Computed values

- MgAuO2 [Cmmm]: r2SCAN solar absorptance of an opaque sample 79 %, light transmittance τv of a 10 nm layer 75 %, hyperbolic bandwidth 0.00 eV, average interband contribution to Im(ε) in the 800–2500 nm range 3.1
- V2O2IBr [Pmm2]: HSE06 theoretical smallest valence-to-conduction band separation at the same k-point 1.75 eV, theoretical band gap with SOC 1.59 eV
- Gd2Pt4ZnSi3 [P-4m2]: r2SCAN bare plasma frequency ωpl 3.90 eV, rms electron group velocity at EF 4.81 ×10⁵ m/s, resistivity–mean free path product (ρλ) 16.2 ×10⁻¹⁶ Ω m², min. plasma freq. 2.66 eV, maximum plasma energy ħω_p 4.40 eV, best-axis ρλ 13.0 ×10⁻¹⁶ Ω m²
- ZnVN2 [R-3m]: HSE06 density of states within about 0.2 eV of the Fermi energy 0.463 states/eV per atom, average Fermi velocity 3.838 10⁵ m/s
- Fd-3m CoAl2O4(110) on R3c BiFeO3(11-20): r2SCAN+rVV10 work of separation (WoS) 3.09 J m⁻², shortest interatomic distance across the interface 1.80 Å, interface dipole (ID) 0.50 eV
- Ca4AuIn3 [P4/mmm]: r2SCAN absorptive part of the interband relative permittivity at 3 eV 7.2, absorptive part of the interband relative permittivity at 5 eV 4.0
- ScNiRu [Imma], (101) face, terminated by a half-occupied layer of Ni, with Sc beneath: r2SCAN shift of the outer Ni atoms toward the vacuum, relative to the slab midplane -0.11 Å
- Cs3Na2UCl9 [P-3m1]: r2SCAN+U hull distance 25 meV per atom, density 3.43 g/cm³